Simulation summary

We ran PBE on tetragonal ZrOS [P4/nmm] (-0.75% biaxial strain in the (001) plane) (remark: doubtful) and found that its static dielectric constant κ is 22.5.

When alpha-cristobalite SiO$_2$ is calculated with PBE, the static dielectric constant κ is 4.0. When SiO2 (P41212) is measured, the static permittivity is 3.81 (cristobalite, ceramic, microwave frequency).

We ran PBE on tetragonal PbTiO$_3$ [P4mm] (+1.6% uniaxial strain along [001]) and found that its static dielectric constant κ is 31.1. When unstrained PbTiO3 (P4mm) is measured, the static permittivity is 200 (ceramic, approximate).

When BAl2As2Sb [Imm2] is calculated with PBEsol, the static dielectric constant κ is 12.6.

When ZrVO$_3$(PO$_4$) [P$\bar{3}$] is calculated with r²SCAN, the static dielectric constant κ is 10.6.

When Cs$_2$GeF$_6$ [Fm$\bar{3}$m] is calculated with r²SCAN, the static dielectric constant κ is 5.0.

When Ba$_3$In$_2$WO$_9$ [P$\bar{3}$m1] is calculated with r²SCAN, the static dielectric constant κ is 31.6.

We ran r²SCAN on AlAsO4 [I-4] and found that its static dielectric constant κ is 4.0.